| crystal | symmetry | method | conventional cell volume [Å³] | number of formula units Z | volume per atom [Å³] |
|---|---|---|---|---|---|
| tetragonal P$_{3}$Cl$_{14}$Br | No. 87 | GGA-PBEsol | 935.5 | 2 | 25.99 |